DFT results

CuAu3 (Pm-3m), substitutional Pt impurity at the Au site (Pt(Au)), 1 in 24; r²SCAN; substitution energy -0.24 eV
PdSr3Li (Pnma); r²SCAN; computed band gap 0.00 eV
beta-V2Cu3O8, substitutional Bi impurity at the Cu site (Bi(Cu)) (site 1 of 2), 1 in 6; r2SCAN+rVV10 (remark: not the ground state); net spin moment of the cell 4 μB; largest spin moment on one atom 0.616 μB
NdRh2P2 (P4/nmm); r²SCAN; plasma energy (a) 4.0 eV; plasma energy (c) 2.7 eV
PbZn2O4 (Fd-3m); SevenNet-0 (machine-learned potential); volume 12.8 Å³ per atom
Hf2LiCl6 (P-31m), at 0.5 GPa; OFR2; density of states within about 0.2 eV of the Fermi level 0.776 states/eV per atom
Hf4Co2IrCu (R-3m); r²SCAN; mean Bader basin volume (Hf) 13.9 Å³; mean Bader basin volume (Co) 17.3 Å³; mean Bader basin volume (Ir) 25.1 Å³; mean Bader basin volume (Cu) 17.2 Å³
TbKCs2Cl6 (Fm-3m); r2SCAN+rVV10 shifted to the HSE06 gap; onset of direct absorption at 10 per μm 6.91 eV; direct absorption at 589 nm 0.00 per μm; efficiency of an ideal solar cell 0.5 μm thick by direct absorption 0.0 %